| Crystal | Symmetry | Case | Theory | Remark | Result |
|---|---|---|---|---|---|
| orthorhombic HgCs₂Cl₄ | Pnma, #62 | - | rVV10 | from a calculation that gave no moduli | single-crystal elastic constant C11 38.3 GPa; single-crystal elastic constant C12 10.7 GPa; single-crystal elastic constant C13 8.4 GPa; single-crystal elastic constant C33 16.1 GPa; single-crystal elastic constant C44 0.1 GPa; single-crystal elastic constant C66 0.4 GPa |
| tetragonal TiSi | P4/mmm, #123 | - | DFT (PBEsol) | doubtful: the cell is unstable against strain in DFT | single-crystal elastic constant C11 267.6 GPa; single-crystal elastic constant C12 50.55 GPa; single-crystal elastic constant C13 108.2 GPa; single-crystal elastic constant C33 271.7 GPa; single-crystal elastic constant C44 91.32 GPa |
| rhombohedral AuCoBa₂ | R3m, #160 | - | PET-OMat-S (machine-learned potential) | - | single-crystal elastic constant C11 42.22 GPa; single-crystal elastic constant C12 19.80 GPa; single-crystal elastic constant C13 -0.01 GPa; single-crystal elastic constant C33 -0.40 GPa; single-crystal elastic constant C44 -0.15 GPa |
| tetragonal ZnNb₅ | P4/mmm, #123 | constrained to the Zr₅Zn lattice | MACE-MPA-0 (machine-learned potential) | doubtful: a control may not isolate what it is meant to, or may not be quite as described | single-crystal elastic constant C11 29.35 GPa; single-crystal elastic constant C12 18.29 GPa; single-crystal elastic constant C13 -38.76 GPa; single-crystal elastic constant C33 -71.86 GPa; single-crystal elastic constant C44 -5.07 GPa |
| cubic GaSbO₄ | F-43m, #216 | - | WC | - | single-crystal elastic constant C11 93.17 GPa; single-crystal elastic constant C12 76.59 GPa |